Simulation summary

r2SCAN meta-GGA predicts that Rh6RuV3 (P2_1/m, #11) has a density of states at the Fermi level of 0.73 per eV per atom.

r2SCAN meta-GGA predicts that B3CoMo (Cmcm, #63) has a density of states at the Fermi level of 0.33 per eV per atom.

r2SCAN meta-GGA gives CoGeLa2 (P2_1/m, #11) a density of states at the Fermi level of 0.72 per eV per atom.

r2SCAN meta-GGA predicts that TiNiIrGa (I-4m2) has a density of states at the Fermi level of 0.19 per eV per atom.